At the r²SCAN level, the Hf-Cu-Bi compound Hf4Cu3Bi in I4/mmm shows a magnetic moment per formula unit of 0.00 μB.
According to GGA-PBEsol, the Mn-Fe-Cd-Sn compound Mn2Fe4CdSn in R-3m (remark: another spin order may be lower) has a total spin moment of 14.73 μB/formula unit.
According to r²SCAN, Pr2Cd6O8(O2) in P2_1/c (remark: 4f moments left out) has a total spin moment of 0.00 μB/formula unit.
According to r²SCAN, the copper aluminum gallium oxide Cu2AlGa3O8 in R-3m (remark: another spin order may be lower) has a magnetic moment of 2.00 μB per formula unit.
According to r2SCAN+D4, SbAs3O2S3 in P2_1/m has a magnetic moment of 0.00 μB per formula unit.
According to HSE12s, the Ni-Au compound Ni5Au3 in Cmmm (remark: doubtful: the cell isn't fully relaxed; another spin order may be lower) has a net magnetic moment of 5.12 μB per formula unit.
According to r2SCAN+rVV10, the silver bismuth selenide Ag3BiSe4 in C2/m has a total spin moment of 0.00 μB/formula unit.
According to r²SCAN, the Zr-Cu-Bi compound Zr6CuBi2 in P-62m has a total spin moment of 0.00 μB/formula unit.
According to r²SCAN, the uranium iron silicide UFeSi2 in P2_1/m has a total spin moment of 0.00 μB/formula unit.
At the r2SCAN+rVV10 level, WPN3 in R3m shows a magnetic moment per formula unit of 0.00 μB.
According to PBEsol+SOC, full-Heusler TiCo2Sn has a magnetic moment of 1.99 μB/formula unit.
At the r²SCAN level, the francium thallium copper fluoride FrTlCuF6 in Imma shows a net magnetisation of 0.00 μB per formula unit.
At the r²SCAN level, CuNiRh2F12 in P-1 (remark: another spin order may be lower) shows a total spin moment of 5.00 μB/formula unit.
At the GGA-PBE level, the Mn-Fe-Ni compound MnFe2Ni in Pmmm (remark: doubtful; another spin order may be lower) shows a magnetic moment of 2.40 μB/formula unit.
At the r²SCAN level, the cerium hafnium nitride CeHfN2 in R-3m (remark: the magnetic order is undecided) shows a magnetic moment of 0.00 μB/formula unit.
According to GGA-PBEsol, Gd2GeSi in Amm2 (remark: another spin order may be lower) has a net magnetic moment of 14.48 μB per formula unit.
At the GGA-PBE level, the Co-Ni compound CoNi3 in P6_3/mmc shows a net moment of 3.74 μB/formula unit.
At the GGA-PBEsol level, the titanium nitride TiN shows a total magnetic moment of 0.00 μB/formula unit.
At the r²SCAN level, NH4Li3CaLu3BeF17 in R3 shows a total spin moment of 0.00 μB/formula unit.
At the r²SCAN level, FeB-type TiB shows a total spin moment of 0.00 μB per formula unit.
According to r2SCAN+rVV10, ScSb5O9 in Cm has a magnetic moment of 0.00 μB per formula unit.
At the B3LYP level, the chromium phosphide CrP4 in C2/c (remark: in its own antiferromagnetic order) shows a net magnetisation of 0.00 μB per formula unit.
At the r²SCAN level, the platinum cobalt germanide Pt3Co4Ge4 in P3m1 (remark: another spin order may be lower) shows a net magnetisation of 4.03 μB per formula unit.
According to GGA-PBEsol, L12 Ni3Fe has a magnetic moment per formula unit of 4.66 μB.
At the r2SCAN+rVV10 level, Sr3Ca3SnGeS8 in R3m shows a total magnetic moment of 0.00 μB/formula unit.
According to r2SCAN+rVV10, the indium aluminum antimonide InAl3Sb4 in P-43m has a total magnetic moment per formula unit of 0.00 μB.
At the r2SCAN+rVV10 level, Ba2PoMnO6 in Fm-3m (remark: not the ground state) shows a total magnetic moment of 3.0 μB per formula unit.
According to r²SCAN, Ni2MoO6 in P42/mnm (remark: other calculations of this phase find no net moment) has a total spin moment of 2.00 μB/formula unit.
According to r²SCAN, KSiB2 in I4/mmm has a magnetic moment of 0.00 μB per formula unit.
At the r2SCAN+U level, ilmenite-type CuVO3 in R-3 shows a magnetic moment of 0.00 μB/formula unit.
According to r2SCAN+U+rVV10, C14H26MnO20S2 in P-1 has a magnetic moment per formula unit of 5.00 μB.
At the r2SCAN+U level, TiW2O6 in P21/c (remark: the magnetic order is undecided) shows a total spin moment of 4.00 μB/formula unit.